First-principles data

Crystal, Symmetry, Case, Functional, Remark, Result
Sr-åkermanite (Sr2MgSi2O7), -, (101) slab, DFT (r2SCAN), -, surface ionisation energy 5.44 eV
Ra2BiIrO6, Fm-3m, -, DFT (r2SCAN), -, interband contribution to ε2 at 3 eV 7.9; interband contribution to ε2 at 5 eV 3.5
Y4Rh3Au, P4/mmm, -, DFT (r2SCAN), -, bulk modulus 109 GPa
LaCoNiAs2, I-4m2, -3% [001] uniaxial strain, optB86b-vdW, -, magnetization M 0.09 μB per atom
(0001)-oriented Sr2CuAgAs2 surface, P-6m2, "outermost layer half a plane of Sr, subsurface CuAs, from the bulk band edges", DFT (r2SCAN), "The ionisation energy lies outside the usual range, so it may be wrong", surface electron affinity (EA) 1.27 eV
Sc2Ir3Al, P63/mmc, -, DFT (r2SCAN), -, principal component of the electric field gradient at the scandium site 0.95 ×10²¹ V/m²; EFG asymmetry parameter η at the Sc site 0.00; modulus of the scandium nuclear quadrupole coupling e²Qq/h 5.06 MHz; highest nuclear quadrupole resonance frequency of scandium 1.08 MHz; principal component of the electric field gradient at the aluminum site -2.94 ×10²¹ V/m²; EFG asymmetry parameter η at the Al site 0.00
Ba2ScBiN6, P4/mmm, -, hybrid DFT (HSE06), -, calculated E_gap 0.00 eV
Nb6MnGa, Pm-3, -, DFT (r2SCAN), -, T_Curie 668 K; molecular-field ordering temperature 806 K; Weiss temperature 806 K; spin wave (SW) bandwidth WSW 173 meV